First-principles data

According to r2SCAN and HSE06, CsK2CoO2 (cesium potassium cobalt oxide) [I4/mmm, tetragonal] has a static εr of 11. At the r2SCAN level, PtGaCrO6 (platinum gallium chromium oxide) [P4_2nm, tetragonal] shows a shear modulus of 104 GPa, a tensile modulus of 272 GPa, a Poisson's ratio (μ) of 0.31, a mass per unit volume of 7.60 g cm⁻³, a hydrostatic bulk modulus of 239 GPa and a universal anisotropic index of 2.5.